{"compound": "TaNbN2", "space_group": "P-6m2", "method": "a learned potential, quasi-harmonic to first order, at constant pressure, without any electrons' part, on a structure that the potential relaxed and DFT didn't", "constant-pressure heat capacity at 300 K from a machine-learning potential [J/(mol K)]": 73.2}
{"compound": "Hf2Pt2SnGe", "space_group": "R3m", "method": "a learned potential, quasi-harmonic to first order, at constant pressure, without any electrons' part, on a structure that the potential relaxed and DFT didn't", "constant-pressure heat capacity at 300 K from a machine-learning potential [J/(mol K)]": 144.6}
{"compound": "PmPd₅P", "space_group": "P4/mmm", "method": "a learned potential, quasi-harmonic to first order, at constant pressure, on a structure that the potential relaxed and DFT didn't", "constant-pressure heat capacity at 300 K from a machine-learning potential [J/(mol K)]": 169.4}
{"compound": "ZrGe₂", "space_group": "Cmcm", "method": "a learned potential, quasi-harmonic to first order, at constant pressure, without any electrons' part, on a structure that the potential relaxed and DFT didn't", "constant-pressure heat capacity at 300 K from a machine-learning potential [J/(mol K)]": 71.4}
{"compound": "ordered Mg₀.₅Zn₂.₅Ir", "space_group": "P4/mmm", "method": "a learned potential, quasi-harmonic to first order, at constant pressure, without any electrons' part, on a structure that the potential relaxed and DFT didn't", "constant-pressure heat capacity at 300 K from a machine-learning potential [J/(mol K)]": 96.4}
{"compound": "MgMnNi₄SnGe", "space_group": "F4̄3m", "method": "a learned potential, quasi-harmonic to first order, at constant pressure, without any electrons' part, on a structure that the potential relaxed and DFT didn't", "constant-pressure heat capacity at 300 K from a machine-learning potential [J/(mol K)]": 193.6}
{"compound": "ZrNb₃C₄", "space_group": "R3̄m", "method": "a learned potential, quasi-harmonic to first order, at constant pressure, without any electrons' part, on a structure that the potential relaxed and DFT didn't", "constant-pressure heat capacity at 300 K from a machine-learning potential [J/(mol K)]": 148.0}
{"compound": "YPtSbO6", "space_group": "P312", "method": "a learned potential, quasi-harmonic to first order, at constant pressure, without any electrons' part, on a structure that the potential relaxed and DFT didn't", "constant-pressure heat capacity at 300 K from a machine-learning potential [J/(mol K)]": 162.9}
{"compound": "MoReSi2", "space_group": "P-6m2", "method": "a learned potential, quasi-harmonic to first order, at constant pressure, on a structure that the potential relaxed and DFT didn't", "constant-pressure heat capacity at 300 K from a machine-learning potential [J/(mol K)]": 85.6}
{"compound": "PON", "space_group": "I4̄3m", "method": "a learned potential, quasi-harmonic to first order, at constant pressure, without any electrons' part, on a structure that the potential relaxed and DFT didn't", "constant-pressure heat capacity at 300 K from a machine-learning potential [J/(mol K)]": 40.5}
{"compound": "La₃Ag₃Sb₄", "space_group": "I4̄3d", "method": "a learned potential, quasi-harmonic to first order, at constant pressure, on a structure that the potential relaxed and DFT didn't", "constant-pressure heat capacity at 300 K from a machine-learning potential [J/(mol K)]": 248}
{"compound": "orthorhombic CrVO4", "space_group": "Cmcm", "method": "a learned potential, quasi-harmonic to first order, at constant pressure, without any electrons' part, on a structure that the potential relaxed and DFT didn't", "constant-pressure heat capacity at 300 K from a machine-learning potential [J/(mol K)]": 105.6}
{"compound": "HfO2", "space_group": "P21/c", "measured": "HfO2 (phase not stated): heat capacity 60.3 J/(mol K) (298 K)", "method": "a learned potential, quasi-harmonic to first order, at constant pressure, without any electrons' part, on a structure that the potential relaxed and DFT didn't", "constant-pressure heat capacity at 300 K from a machine-learning potential [J/(mol K)]": 56.4}
{"compound": "Ni₃B", "space_group": "Pnma", "measured": "heat capacity 89.6 J/(mol K) (298 K)", "method": "a learned potential, quasi-harmonic to first order, at constant pressure, without any electrons' part, on a structure that the potential relaxed and DFT didn't", "constant-pressure heat capacity at 300 K from a machine-learning potential [J/(mol K)]": 85.2}
{"compound": "Hf₂ZrSi₂", "space_group": "Pmc2₁", "method": "a learned potential, quasi-harmonic to first order, at constant pressure, on a structure that the potential relaxed and DFT didn't", "constant-pressure heat capacity at 300 K from a machine-learning potential [J/(mol K)]": 114.0}
{"compound": "calcite-type AlBO3", "space_group": "R-3c", "method": "a learned potential, quasi-harmonic to first order, at constant pressure, on a structure that the potential relaxed and DFT didn't", "constant-pressure heat capacity at 300 K from a machine-learning potential [J/(mol K)]": 69.0}